Computed values

crystal; symmetry; functional; result
1T-platinum disulfide; P-3m1, no. 164; rev-vdW-DF2; volume of the conventional unit cell (Z = 1) 54.39 Å³
cuprite (copper(I) oxide); -; DFT-PBEsol; "unit-cell volume (Z = 2) 75.27 Å³; volume per atom 12.55 Å³"
SiB6 (silicon hexaboride); Pm-3m, no. 221; optB86b-vdW; conventional cell volume (7 atoms) 70.70 Å³
In3AlB2N6; P31m, no. 157; TPSS; "unit cell volume 136.5 Å³; number of formula units Z 1; volume per atom 11.37 Å³"
CuAu2Zn8; C2/m; DFT (r2SCAN); unit cell volume (22 atoms) 332.4 Å³
Sc3Pt2Ga; Immm, no. 71; SevenNet-0 (machine-learned potential); unit cell volume (12 atoms) 229.5 Å³
Al2GaBAs4; P-42m; DFT-PBEsol; "unit cell volume 162.5 Å³; number of atoms in the cell 8; volume per atom 20.31 Å³"
Pt5Se2; C2/c; DFT (r2SCAN); "volume of the conventional unit cell 499.8 Å³; number of atoms in the cell 28"
ScTiV2P2; I4mm, no. 107; PET-OMAD-S (machine-learned potential); "conventional cell volume 168.8 Å³; number of formula units Z 2"
Sc2TiO5; Cm, no. 8; DFT (r2SCAN); "conventional cell volume 204.0 Å³; number of formula units Z 2"
thortveitite-type scandium disilicate; -; rigid-ion Morse (force field); "volume of the conventional unit cell (22 atoms) 256.5 Å³; volume per atom 11.66 Å³"
MgSnO2; Pmm2, no. 25; SCAN+rVV10; "unit cell volume 199.6 Å³; number of atoms in the cell 12"